Formula, Space group, Method, Result
PtNi₂W, Pnma, r²SCAN, ρλ product along the least favorable axis 31.6 ×10⁻¹⁶ Ω m²
Hf₈C₂N₃(110) slab, C2/m, r²SCAN, surface energy 2.33 J/m2